DFT results

PBE gives spinel FeSc<sub>2</sub>S<sub>4</sub> a unit cell volume (Z = 8) of 1155 Å³.
PBE+U predicts that trigonal Cu<sub>2</sub>V<sub>4</sub>O<sub>9</sub> (P-3c1, No. 165) has a unit cell volume (30 atoms) of 311.1 Å³.
LDA predicts that 1T-TaS<sub>2</sub> has a volume of the unit cell (Z = 1) of 53.63 Å³ and a volume per atom of 17.88 Å³.
LDA gives trigonal ordered Ga<sub>0.25</sub>Al<sub>0.75</sub>As<sub>0.5</sub>Sb<sub>0.5</sub> (P3m1, No. 156) a unit cell volume (8 atoms) of 202.1 Å³.
PBEsol predicts that tetragonal ordered TaPd<sub>9</sub>In<sub>1.5</sub>Ga<sub>0.5</sub> (I4/mmm, No. 139) has a unit cell volume of 728.1 Å³ and a number of atoms in the cell of 48.
r2SCAN predicts that monoclinic Sc<sub>6</sub>Si (C2/m, No. 12) has a unit cell volume of 1950 Å³, a number of formula units Z of 12 and a volume per atom of 23.22 Å³.
SevenNet-l3i5 (machine-learned potential) predicts that monoclinic Cs<sub>2</sub>SrPb<sub>2</sub>Se<sub>4</sub> (C2/m, No. 12) has a conventional cell volume (18 atoms) of 700.7 Å³ and a volume per atom of 38.93 Å³.
LAK gives Pt a unit cell volume of 64.21 Å³, a number of atoms in the cell of 4 and a volume per atom of 16.05 Å³.
SevenNet-l3i5 (machine-learned potential) gives monoclinic Sn<sub>2</sub>Pb<sub>3</sub>Si<sub>3</sub> (Pm, No. 6) a volume of the unit cell (8 atoms) of 264.1 Å³.
LDA gives tetragonal Mo<sub>4</sub>O<sub>5</sub> (I4/m, No. 87) (remark: doubtful: the cell's symmetry or starting geometry may have kept it from a lower structure) a unit cell volume of 191.5 Å³, a number of atoms in the cell of 18 and a volume per atom of 10.64 Å³.
PBEsol gives rhombohedral PbSnSSe (R3m, No. 160) a cell volume V (hexagonal axes, Z = 3) of 311.9 Å³.
LDA gives orthorhombic Ag<sub>4</sub>Cu<sub>3</sub>Al (Pmm2, No. 25) a unit-cell volume of 113.7 Å³, a number of atoms in the cell of 8 and a volume per atom of 14.22 Å³.